Calculated properties

[BEEF-vdW] BaBr3Li in P2_1, monoclinic: unit cell volume (Z = 2) = 329.8 Å³
[PBE+D3] cinnabar mercury telluride: unit cell volume (Z = 3) = 188.0 Å³